DFT results

compound	symmetry	system	method	remark	result	lab value
Cd2AlIn3O8	#166	-	GGA-PBEsol	doubtful	mean electronic relative permittivity 4.762; long-wavelength refractive index (mean over directions) 2.182	-
scrutinyite-type tin dioxide	-	strained +1.8% in shear between [010] and [100]	GGA-PBEsol	doubtful	mean electronic relative permittivity 4.836; long-wavelength refractive index (mean over directions) 2.199	unstrained SnO2 (rutile, P42/mnm): electronic permittivity 4; unstrained SnO2 (tetragonal, P42/mnm): refractive index 1.997 (293 K)
Ba2TiPtO6	Fm-3m	-	GGA-PBEsol	doubtful	mean electronic relative permittivity 7.787; long-wavelength refractive index (mean over directions) 2.791	-
CdIn2SiO6	R-3	-	EV93	-	mean electronic relative permittivity 4.322; long-wavelength refractive index (mean over directions) 2.079	-
Bi2TaNbO8	C2	-	r2SCAN meta-GGA	-	mean electronic relative permittivity 5.989; long-wavelength refractive index (mean over directions) 2.447	-
Cs2AgGaF6	#225	-	GGA-PBEsol	-	mean electronic relative permittivity 2.729; long-wavelength refractive index (mean over directions) 1.652; birefringence (extraordinary less ordinary index) 0.000	-
Ba3Be3AsP2H3	#146	-	r2SCAN+D3(BJ)	-	mean electronic relative permittivity 8.092; long-wavelength refractive index (mean over directions) 2.845; birefringence (extraordinary less ordinary index) -0.151	-
MgCdHgTe3	#115	-	GGA-PBEsol	doubtful	mean electronic relative permittivity 9.351; mean lattice thermal conductivity at 300 K 1.504 W/(m K); lattice thermal conductivity across the c axis at 300 K 1.731 W/(m K); lattice thermal conductivity along the c axis at 300 K 1.050 W/(m K); mean lattice thermal conductivity at 300 K with a single isotope of each element 1.515 W/(m K); long-wavelength refractive index (mean over directions) 3.058	-
CdZn4SSe4	I-4m2	-	GGA-PBEsol	doubtful	mean electronic relative permittivity 7.291; long-wavelength refractive index (mean over directions) 2.700	-
CaGa2Bi2O7	R32	-	r2SCAN+D3(BJ)	-	mean electronic relative permittivity 3.750; long-wavelength refractive index (mean over directions) 1.937; birefringence (extraordinary less ordinary index) -0.171	-
NaAgGe2H6	#6	-	r2SCAN+D3(BJ)	-	mean electronic relative permittivity 4.337; long-wavelength refractive index (mean over directions) 2.082	-
cubic perovskite BaSiO3	Pm-3m	-	GGA-PBEsol	-	mean electronic relative permittivity 4.693; long-wavelength refractive index (mean over directions) 2.166; birefringence (extraordinary less ordinary index) 0.000	BaSiO3 (P212121): refractive index 1.67